Calculated properties

PBEsol gives BeMgCd2Te4 (P-42m) (under biaxial strain of -1.6% in the (001) plane) a static dielectric constant of 10.1.
PBEsol gives Cu2SiTe3 (Cmc21) (remark: doubtful) a static dielectric constant of 16.4.